LaSc3P4 (space group Cmmm, #65) | PBEsol | unit-cell volume (16 atoms) 324.0 Å³
PuIr3B2 (space group P6/mmm, #191) | r2SCAN | unit-cell volume 80.81 Å³ | number of formula units Z 1
silica (SiO2) (space group P-3m1, #164) | optB88-vdW | unit-cell volume 28.08 Å³ | number of formula units Z 1
CsCoF3 (space group P63/mmc, #194) | HSE06 | unit-cell volume 188.2 Å³ | number of atoms in the cell 10
ErNbS4 (space group I-4m2, #119) | PBEsol | unit-cell volume (Z = 2) 271.9 Å³ | volume per atom 22.66 Å³
Cr3Ge (space group Pm-3n) | r2SCAN | unit-cell volume (Z = 2) 102.2 Å³
Ca2PBr (space group R-3m, #166) | MACE-MPA-0 (machine-learned potential) | unit-cell volume (hexagonal axes) 339.5 Å³ | number of atoms in the cell 12 | volume per atom 28.29 Å³
Mg8S7Se (space group P3m1) | SevenNet-l3i5 (machine-learned potential) | unit-cell volume 377.3 Å³ | number of formula units Z 1